We ran r²SCAN on WMgO4 in #63 and found that its unit cell volume (24 atoms) is 317.0 Å³.